Calculated properties

compound & symmetry & method & result \\
\hline
AgHgNiF$_6$ & C2/c, #15 & r2SCAN+U & EFG V$_{zz}$ (Ag) -14.3 ×10²¹ V/m²; EFG V$_{zz}$ (Ni) 0.62 ×10²¹ V/m²; EFG asymmetry parameter η at the Ni site 0.73; absolute value of the nuclear quadrupole coupling constant of nickel 2.44 MHz; highest Ni NQR frequency 1.32 MHz \\
RaB$_4$S$_7$ & Pmn2$_1$, #31 & r²SCAN & EFG V$_{zz}$ (Ra) 5.43 ×10²¹ V/m²; EFG asymmetry parameter η at the Ra site 0.68 \\
Y$_4$NiTe$_3$ & Cmmm, #65 & r2SCAN+rVV10 & EFG V$_{zz}$ (Ni) -2.52 ×10²¹ V/m²; EFG asymmetry parameter η at the Ni site 0.28; absolute value of the nuclear quadrupole coupling constant of nickel 9.87 MHz; highest Ni NQR frequency 5.00 MHz \\
TiMn$_4$Sn & F$\bar{4}$3m, #216 & r²SCAN & EFG V$_{zz}$ (Ti) -1.46 ×10²¹ V/m²; EFG asymmetry parameter η at the Ti site 0.00; absolute value of the nuclear quadrupole coupling constant of titanium 8.70 MHz; highest Ti NQR frequency 1.87 MHz; EFG V$_{zz}$ (Mn) -5.12 ×10²¹ V/m²; EFG asymmetry parameter η at the Mn site 0.52 \\
TiRhAu$_2$ & P4/nmm, #129 & r²SCAN & EFG V$_{zz}$ (Ti) 0.74 ×10²¹ V/m²; EFG asymmetry parameter η at the Ti site 0.00; absolute value of the nuclear quadrupole coupling constant of titanium 4.41 MHz; highest Ti NQR frequency 0.945 MHz; EFG asymmetry parameter η at the Rh site 0.00 \\
TbIr4B4 & P42/n, No. 86 & r²SCAN & EFG V$_{zz}$ (B) 1.39 ×10²¹ V/m²; EFG asymmetry parameter η at the B site 0.65; absolute value of the nuclear quadrupole coupling constant of boron 1.37 MHz; highest B NQR frequency 0.731 MHz \\
Cs$_2$TeI$_2$Br$_4$ & I4/mmm, #139 & r2SCAN+rVV10 & EFG V$_{zz}$ (Cs) 0.99 ×10²¹ V/m²; EFG asymmetry parameter η at the Cs site 0.00; absolute value of the nuclear quadrupole coupling constant of cesium 0.082 MHz; highest Cs NQR frequency 0.018 MHz; EFG V$_{zz}$ (Te) -13.1 ×10²¹ V/m²; EFG asymmetry parameter η at the Te site 0.00 \\
Sr$_2$La$_3$Sn$_4$ & P2$_1$/c, #14 & r²SCAN & EFG V$_{zz}$ (Sr) 3.42 ×10²¹ V/m²; EFG asymmetry parameter η at the Sr site 0.14; absolute value of the nuclear quadrupole coupling constant of strontium 25.2 MHz; highest Sr NQR frequency 4.20 MHz \\